Computed values

Formula & Space group & System & Theory & Remark & E_f [eV/atom] \\
\hline
La4PTe3 & Cmmm & - & r2SCAN meta-GGA & - & -1.88 \\
Au2TiZn6 & #12 & - & r2SCAN meta-GGA & - & -0.17 \\
S5Sc4Se & #6 & - & DFT-LDA & doubtful: it includes the strain energy of another functional's geometry & -1.97 \\
Ni2TaV5 & #115 & - & HSE06 hybrid DFT & doubtful: it includes the strain energy of another functional's geometry & -0.09 \\
Pd3ScTi2 & #65 & - & r2SCAN meta-GGA & - & -0.61 \\
FeRh6Ir5 & Immm & - & r2SCAN meta-GGA & - & -0.04 \\
Ga3AlSb4 & Amm2 & - & DFT (PBEsol) & - & -0.13 \\
Ag3Ga9In & #12 & - & r2SCAN meta-GGA & - & 0.15 \\
YAg3 & I4/mmm & no spin & r2SCAN meta-GGA & - & -0.21 \\
CaRh3Sn2 & #191 & - & r2SCAN meta-GGA & - & -0.57 \\
LuLF & #88 & - & HSE06 hybrid DFT & doubtful: it includes the strain energy of another functional's geometry & -3.89 \\
Ca4P2Te & #122 & - & r2SCAN meta-GGA & - & -1.50 \\
Bi2La7N2Sb & #139 & - & r2SCAN+rVV10 & - & -1.25 \\
orthorhombic perovskite CaCoO3 & Pnma & - & r2SCAN+U & - & -1.89 \\
HfN2Tm & #166 & - & DFT (PBEsol) & - & -1.99 \\
MgScCuAg3 & R3m & - & HSE06 hybrid DFT & - & -0.12 \\
AsBrHg3S4 & #186 & - & r2SCANh & - & -0.30 \\
AuNSr2 & #160 & - & PET-OMat-S (machine-learned potential) & - & -0.65 \\
C14H16N10O8S2 & P-1 & - & r2SCAN+rVV10 & - & -0.13 \\
hafnium oxysulfide & #198 & - & r2SCAN+rVV10 & - & -2.85 \\
Ti2Zn3Si & C2/c & - & r2SCAN meta-GGA & - & -0.37 \\
BaO12Ru3 & #161 & - & r2SCAN meta-GGA & - & -1.05 \\
Ag4CoFePd6 & #139 & - & GAM & not the ground state & -0.07 \\
As2Cu4Sc & #136 & - & r2SCAN meta-GGA & - & -0.41 \\
olivine FeMgO4Si & - & - & r2SCAN+U & - & -2.68 \\
AlBiCu & #186 & - & vdW-DF3-opt2 & - & 0.13 \\
BiCe3Te2 & #164 & - & r2SCAN+rVV10 & - & -1.51 \\
Bi6NiRh2 & #58 & - & r2SCAN meta-GGA & - & -0.13 \\
C12H13NO5 & #4 & - & r2SCAN+rVV10 & - & -0.31 \\
Cd4Mg2S4SeTe & #8 & - & DFT (PBEsol) & - & -0.78 \\
Br4O4TiZr & #5 & - & rVV10 & - & -1.66 \\
As3Cs6In & #11 & - & r2SCAN+rVV10 & - & -0.61 \\